Computed values

We ran r2SCAN+rVV10 on Sc2Ge2Te5 [P21/m] and found that its volume of the conventional unit cell (36 atoms) is 1056 Å³. When BePt2Ge [Fm-3m, No. 225] is calculated with optB88-vdW, the volume of the conventional unit cell is 227.1 Å³ and the number of formula units Z is 4. We ran r2SCAN-L on CdSb-type ZnSb and found that its volume of the conventional unit cell is 384.3 Å³ and its number of atoms in the cell is 16. When C3H12AlN [R3m, No. 160] is calculated with rev-vdW-DF2, the volume of the conventional unit cell (hexagonal axes, Z = 3) is 483.8 Å³.